AuCa2Pd [P4/mmm] / r²SCAN / modulus of rigidity (G): 26 GPa / modulus of elasticity: 68 GPa
Al4GaZn7 [P-3m1] / r²SCAN / modulus of rigidity (G): 27.1 GPa / modulus of elasticity: 73.5 GPa / Poisson's ratio ν: 0.36 / crystallographic density D_x: 5.78 g/cm3 / B: 84.8 GPa / universal anisotropy index A^U: 4.3
F5ISc2 [P4/mmm] / r²SCAN / modulus of rigidity (G): 35 GPa / modulus of elasticity: 91 GPa
BaSb2Sn4 [R-3m] / r2SCAN+rVV10 / modulus of rigidity (G): 8.8 GPa / modulus of elasticity: 24.1 GPa / Poisson's ratio ν: 0.37 / crystallographic density D_x: 6.30 g/cm3